Simulation summary

| Crystal | Symmetry | Theory | Remark | Result |
|---|---|---|---|---|
| tetragonal PuLi2F8 | I4/mmm, no. 139 | r2SCAN+U | - | total magnetic moment per formula unit 2.00 μB |
| orthorhombic Ag2RbBr3 | Cmc21, no. 36 | r2SCAN+rVV10 | - | magnetic moment per formula unit 0.00 μB |
| Li7Mn4IrO12 | C2 | r2SCAN | another spin order may be lower | net magnetic moment 14.00 μB per formula unit |
| CdMn4O5 | I4/m | r2SCAN+U | - | total spin moment 0.00 μB per formula unit |
| CsCrAsPTe7 | P1 | HSEsol | another spin order may be lower | total spin moment 3.00 μB/formula unit |
| orthorhombic PrCsTeBr2 | Cmcm, no. 63 | r2SCAN+rVV10 | 4f moments left out | total magnetic moment per formula unit 0.00 μB |
| hexagonal CuNa2P | P63/mmc, no. 194 | HSE06 | - | magnetic moment 0.00 μB/formula unit |
| rhombohedral BiAlV3 | R-3m, no. 166 | r2SCAN+rVV10 | the magnetic order is undecided | net magnetic moment 0.00 μB/formula unit |
| triclinic PtBaKF7 | P1, no. 1 | r2SCAN | - | total magnetic moment 0.00 μB/formula unit |
| rhombohedral PdFe4 | R-3m, no. 166 | BLYP | - | total magnetic moment 11.18 μB/formula unit |
| monoclinic AgLa2KTe4 | P21/c, no. 14 | r2SCAN+rVV10 | - | magnetic moment 0.00 μB per formula unit |
| tetragonal MnCo2Fe | P4mm, no. 99 | r2SCAN | another spin order may be lower | magnetic moment 9.58 μB per formula unit |
| monoclinic AlMnTe4 | P2/m, no. 10 | r2SCAN+rVV10 | other calculations of this phase find no net moment | magnetic moment per formula unit 2.73 μB |
| rhombohedral CsHf2As3O12 | R-3c, no. 167 | r2SCAN+rVV10 | - | magnetic moment 0.00 μB per formula unit |
| tetragonal LaSr4Te5 | I4/m, no. 87 | r2SCAN+rVV10 | - | magnetic moment per formula unit 0.00 μB |
| orthorhombic PON | Ima2, no. 46 | r2SCAN | - | net magnetic moment 0.00 μB/formula unit |